DFT results

Ni4Cu3BiO12 (No. 204) by r²SCAN+U → Bader partial charge averaged over Bi sites 2.04 e, Bader partial charge averaged over Cu sites 1.31 e, Bader partial charge averaged over Ni sites 1.48 e, Bader partial charge averaged over O sites -0.99 e